Simulation summary

r²SCAN+U predicts that Li$_{2}$MnGeO$_{4}$ (Pmn2$_{1}$, No. 31) has a unit cell volume of 178.1 Å³ and a number of formula units Z of 2.

HSE06 predicts that LuSbSe (I4/mmm) has a unit cell volume of 293.3 Å³ and a number of atoms in the cell of 12.

r²SCAN predicts that Zn2PtGa (F-43m) has a conventional cell volume of 231.8 Å³, a number of atoms in the cell of 16 and a volume per atom of 14.49 Å³.

PET-OMat-S (machine-learned potential) predicts that CsMg3ZnSbAs2 (Pmm2) has a unit cell volume (8 atoms) of 228.9 Å³.